Simulation summary

monoclinic Y2TiMoCSi2 in Cm, Cm ordering, 33% unlike pairs | PBEsol+DMFT | Sommerfeld coefficient γ: 18.564 mJ/(mol K²)
tetragonal La5AgS8 in I-4, temperature: 300 | PET-MAD, anharmonic (SCPH), at 300 K, on a structure that the potential relaxed and DFT didn't | volume at 300 K from SCPH with a machine-learned potential: 24.32 Å3/atom | vibrational entropy at 300 K by SCPH in a learned potential: 515 J/(mol K)